Compound; Symmetry; Method; Orbital moment of Cr for c-axis magnetisation [Bohr magnetons]
Mo3CrB4; Imm2; r²SCAN + spin-orbit coupling; -0.007